Computed values

When C18H16ClNO [P21] is calculated with r2SCAN+rVV10, the b-axis hole mass mh,b is 18 m_0.

We ran r2SCAN+rVV10 on F56I8MgXe7 [C2/m, No. 12] and found that its calculated band gap is 3.6 eV.

We ran r2SCAN + spin-orbit coupling on BrO12P3Sr5 [P6_3/m, No. 176] and found that its spin-orbit-induced spin splitting in the valence band is 0.00 meV, its valence-band spin-splitting coefficient α is 0.00 eV Å, its conduction-band spin splitting is 0.00 meV and its conduction-band spin-splitting constant α is 0.00 eV Å.

When chalcopyrite GeMgP2 (pressure: 4.5 GPa) is calculated with DFT (r2SCAN), the V/N is 21 Å³ per atom.

We ran a learned potential on non-crystalline Se34.7Te33.3Ge21Ga11 and found that its ρ is 4.832 g/cm3, its atom density is 31.346 atoms/nm³ and its ⟨r⟩ is 2.758.

We ran DFT (r2SCAN) on ZrPd2Pt [P4/mmm] and found that its G is 93.3 GPa, its elastic modulus (E) is 243 GPa, its lateral contraction ratio ν is 0.30, its mass density is 12.9 g/cm3, its bulk modulus of elasticity is 205 GPa and its A^U is 0.25.

When CaCu3Ir4O12 [Im-3] is calculated with DFT (r2SCAN), the L* (CIELAB colour) is 57.

We ran DFT (r2SCAN) on F9Rb3Sc2 [R-3c, No. 167] and found that its calculated smallest direct gap is 7.44 eV.

We ran hybrid DFT (HSE06) on InLaMnSe3 [Pnma, No. 62] and found that its calculated band gap is 1.8 eV.

We ran r2SCAN + spin-orbit coupling on Rb3MnH6 [Fm-3m] and found that its magnetocrystalline anisotropy constant is 0.43 MJ/m³, its magnetocrystalline anisotropy energy is 0.44 meV per magnetic atom and its spin magnetisation is 0.14 T.

We ran r2SCAN+U on F5O7V4 [P1, No. 1] (600 K) and found that its κ_lat (a axis) is 2.1 W/(m·K), its κph ∥ b is 2.4 W/(m·K) and its c-axis lattice thermal conductivity is 1.9 W/(m·K).

When AlAu2Zr [Fm-3m, No. 225] is calculated with DFT (r2SCAN), the bulk elastic modulus is 151 GPa.

When Co4La5 [C2/m, No. 12] is calculated with DFT (r2SCAN), the second-order elastic constant C11 is 38.4 GPa, the second-order elastic constant C12 is 22.9 GPa, the second-order elastic constant C13 is 17.7 GPa, the second-order elastic constant C22 is 66.4 GPa, the second-order elastic constant C23 is 22.1 GPa and the second-order elastic constant C33 is 57.7 GPa.

We ran r2SCAN+rVV10 on CdZnTe2(112) (P-4m2) [zincblende (110)] on an AlSb(110) (F-43m) substrate (remark: not checked against measurements) and found that its valence-band edge of CdZnTe2 above that of AlSb is -0.35 eV and its conduction-band edge of CdZnTe2 above that of AlSb is -0.49 eV.

When AsBiTl2 [I-42d, No. 122] is calculated with SG4, the mean density of states in a window of roughly ±0.2 eV centred on EF is 0.178 states/eV per atom.

We ran SCAN+rVV10 on AgBiNi3Pd3 [Amm2, No. 38] (NSP calculation) (remark: doubtful: it includes the strain energy of another functional's geometry) and found that its energy with respect to the ferromagnetically initialized state is 42.58 meV per Ni atom.

We ran r2SCAN + spin-orbit coupling on FeHf8Sb5Ti2 [I422, No. 97] and found that its magnetocrystalline anisotropy constant is -1.16 MJ/m³, its magnetocrystalline anisotropy energy is -2.3 meV per magnetic atom and its spin magnetisation is 0.07 T.

We ran r2SCAN shifted to the HSE06 gap + spin-orbit coupling on BrIrTe2 [R3m, No. 160] and found that its RI (long-wavelength limit) is 3.34, its ε∞ is 11.1, its n at 589 nm is 4.24, its optical anisotropy Δn in the long-wavelength limit is 0.331, its birefringence (λ = 589 nm) is 0.474 and its energy at which direct absorption first reaches 1 per micrometre is 1.57 eV.

When Rb2ScSe4Y [P2/m, No. 10] (uniaxial [001] strain of +2.4%) is calculated with evGW@r2SCAN, the calculated band gap is 3.8 eV.

When holes in BaAg2SiSe4 [I222] is calculated with HSE06 + spin-orbit coupling, the thermopower at 300 K for a doping level of 1e+18 cm⁻³ is 362 uV/K, the thermopower at 300 K for a doping level of 1e+19 cm⁻³ is 176 uV/K and the thermopower at 300 K for a doping level of 1e+20 cm⁻³ is 51 uV/K.

When NpOs2U3 [Cm, No. 8] is calculated with DFT (r2SCAN), the plasma energy is 1.46 eV, the root-mean-square Fermi velocity is 1.16 ×10⁵ m/s, the ρ·λ is 29.9 ×10⁻¹⁶ Ω m², the plasma frequency along the direction where it is lowest is 1.34 eV, the largest intraband plasma frequency is 1.52 eV and the figure of merit ρλ along the optimal transport axis is 25.6 ×10⁻¹⁶ Ω m².

When Li2MnSe4U [P2/m, No. 10] is calculated with DFT (r2SCAN), the energy above hull (E_hull) is 17 meV/atom, the E_coh per atom is 4.11 eV per atom and the mass density is 5.87 g/cm3.

When F at the Se position (F(Se)) in CdCu2GeSe4 [Pmn2_1, No. 31] (4b (0.23 0.85 0.86), allowed μi giving the lowest defect E_form) is calculated with r2SCAN with HSE06 band edges, the energy of formation for net charge +1 with the electron chemical potential at the VBM is 0.83 eV and the energy of formation for net charge -1 with the electron chemical potential at the VBM is 2.35 eV.

When C3H7ClN8 [P-1, No. 2] is calculated with r2SCAN+rVV10 shifted to the HSE06 gap, the energy at which direct absorption first reaches 1 per micrometre is 5.38 eV, the calculated absorption threshold measured from the band-gap energy is 0.13 eV, the energy at which direct absorption first reaches 10 per micrometre is 5.42 eV, the direct absorption coefficient at 589 nm is 0.00 per μm and the limiting efficiency of a 0.5-micrometre-thick solar cell based on the direct absorption spectrum is 0.0 %.

When non-crystalline S71Ge20Si9 is calculated with hybrid DFT (HSE06) (remark: a learned potential made the glass), the calculated band gap (tail states excluded) is 3.187 eV.

When Sc2TiN3 [P-3m1] (on the lattice of Sc2HfN3) is calculated with hybrid DFT (HSE06), the mean density of states in a window of roughly ±0.2 eV centred on EF is 0.185 states/eV per atom.

We ran DFT (r2SCAN) on FePt2 [I4/mmm, No. 139] and found that its magnetization M is 1.3 μB/atom.

When CuHoPb [P6_3mc, No. 186] is calculated with r2SCAN + spin-orbit coupling (remark: The undoped crystal's own electrons and holes change the coefficient by 10 μV/K or more up to 10²⁰ per cm³ at 300 K, up to 10²⁰ at 600 K and up to 10²¹ at 900 K, and the second set's often at heavier doping and lower temperature too. Those values, of which some even have their sign reversed, hang on the overlap, and on giving electrons and holes the same relaxation time. r2SCAN can close a real gap. In the DFT code and without spin-orbit coupling, HSE06 gives these bands no gap), the intrinsic carrier concentration at 300 K is 4.3e+20 per cm³, the intrinsic carrier concentration at 600 K is 4.6e+20 per cm³ and the intrinsic carrier concentration at 900 K is 5.1e+20 per cm³.

We ran DFT (r2SCAN) on Er3Ni6Ga2 [Im-3m] and found that its average Bader volume of Er is 17.3 Å³, its average Bader volume of Ni is 13.9 Å³ and its average Bader volume of Ga is 16.7 Å³.

We ran DFT-PBEsol on Hg3SeSnTe3 [P4/mmm, No. 123] and found that its bulk elastic modulus is 56 GPa.

When NiRe2O8·4H2O [P-1] is calculated with r2SCAN+U+rVV10, the electron effective mass is 3.70 m_0.

We ran DFT (r2SCAN) on Hf8Si [I4/mmm] and found that its NN Hf–Si separation is 3.03 Å and its distance between nearest hafnium atoms is 3.04 Å.